Simulation summary

Sb$_3$Te$_4$ [P6$_3$/m, no. 176] was studied in PBEsol, where its unit cell volume equals 445.4 Å³ and its number of atoms in the cell equals 14.

Within r2SCAN, CuTmO$_2$ [Pnnm, no. 58] is found to have a cell volume of 100.6 Å³ and a number of formula units Z of 2.

Ti2Pd3Pt [Cmmm] was studied in r2SCAN, where its cell volume (12 atoms) equals 181.2 Å³ and its volume per atom equals 15.10 Å³.

GaAlZnSe$_4$ [Imma, no. 74] was studied in B3PW91, where its cell volume V (28 atoms) equals 608.3 Å³ and its volume per atom equals 21.72 Å³.

Within mBEEF, Pt$_3$Te$_2$Se [R32, no. 155] is found to have a volume of the conventional unit cell (hexagonal axes, 36 atoms) of 722.1 Å³ and a volume per atom of 20.06 Å³.

Within PET-MAD-S 1.6 (machine-learned potential), CdSi [Cmcm, no. 63] is found to have a volume of the conventional unit cell (8 atoms) of 177.7 Å³.

Within LDA, D022 TiAl3 [I4/mmm] is found to have a unit cell volume of 121.7 Å³ and a number of atoms in the cell of 8.

Within PBEsol, Mg2Ge [P4/nmm] is found to have a unit-cell volume (Z = 2) of 121.3 Å³.

Within PBEsol, In$_2$BaO$_2$ [I4$_1$/amd, no. 141] is found to have a volume of the unit cell of 457.6 Å³ and a number of formula units Z of 4.

Within LDA, Cu$_{11}$Ag$_3$Co$_2$ [P3m1, no. 156] is found to have a unit-cell volume of 191.2 Å³ and a number of formula units Z of 1.

Within SG4, AuNi$_2$CuN [P4/mmm, no. 123] is found to have a unit cell volume (5 atoms) of 55.11 Å³.

Be$_{10}$P$_2$Se$_7$ [P4$_2$/nmc, no. 137] was studied in r2SCAN+rVV10, where its cell volume (38 atoms) equals 608.4 Å³.